r²SCAN+rVV10 with HSE06 band edges run on BiInO3(010)/cubic CdS(110) heterojunction finished: barrier height for holes going from BiInO3 to CdS = -0.36 eV
r²SCAN+rVV10 with HSE06 band edges run on SiGe(110)/Si(110) heterojunction, lattice match 2 finished: barrier height for holes going from SiGe to Si = 0.423 eV, barrier height for electrons going from Si to SiGe = 0.316 eV; vs experiment: the interface of Si with Si0.5Ge0.5: valence band offset 240 meV, or 0.24 eV (Si0.5Ge0.5's edge is the higher, film, strained, on Si0.75Ge0.25 buffer, error 60 meV, in situ x-ray photoemission), conduction band offset 30 meV (Si0.5Ge0.5's edge is the higher, film, strained, on unstrained Si (y = 0), error 60 meV, in situ x-ray photoemission)
r²SCAN+rVV10 with HSE06 band edges run on K3As(0001)/InGaP2(100) [zincblende (110)] heterojunction finished: barrier height for holes going from K3As to InGaP2 = 0.75 eV, barrier height for electrons going from InGaP2 to K3As = -0.31 eV
r²SCAN+rVV10 with HSE06 band edges run on MgF2(110)/GaS(0001) heterojunction, lattice match 2 finished: barrier height for holes going from MgF2 to GaS = -5.36 eV, barrier height for electrons going from GaS to MgF2 = 1.99 eV
r²SCAN+rVV10 with HSE06 band edges run on CaI2(0001)/MgO(100) heterojunction finished: barrier height for holes going from CaI2 to MgO = -0.49 eV, barrier height for electrons going from MgO to CaI2 = -2.91 eV
r²SCAN+rVV10 with HSE06 band edges run on F-43m AlAs(110) on F-43m InP(110) finished: barrier height for holes going from AlAs to InP = -0.204 eV, barrier height for electrons going from InP to AlAs = 0.394 eV
r²SCAN+rVV10 with HSE06 band edges run on trigonal GeO2(10-10)/AlP(110) heterojunction finished: barrier height for holes going from GeO2 to AlP = -2.51 eV, barrier height for electrons going from AlP to GeO2 = 0.654 eV
r²SCAN+rVV10 with HSE06 band edges run on F-43m ZnS(110) on P213 FeSi(110) finished: barrier height for holes going from ZnS to FeSi = -1.22 eV, barrier height for electrons going from FeSi to ZnS = 0.729 eV